Calculated properties

Crystal	Symmetry	Theory	Result
C2H3CuN4	P21/c	r2SCAN+rVV10	elastic constant C46 -0.1 GPa
calcium iridium phosphide (Ca2Ir2P)	C2/c, No. 15	r²SCAN	elastic constant C44 35.3 GPa; elastic constant C55 55.1 GPa; elastic constant C66 42.3 GPa; elastic constant C15 -18.7 GPa; elastic constant C25 1.3 GPa; elastic constant C35 -24.5 GPa
intermetallic La6PdAg5	Cmmm, No. 65	r²SCAN	elastic constant C44 15.7 GPa; elastic constant C55 18.2 GPa; elastic constant C66 13.2 GPa
Sc3Mg4Al	Immm	r²SCAN	elastic constant C11 74.9 GPa; elastic constant C12 42.5 GPa; elastic constant C13 47.5 GPa; elastic constant C22 124 GPa; elastic constant C23 -4.2 GPa; elastic constant C33 108 GPa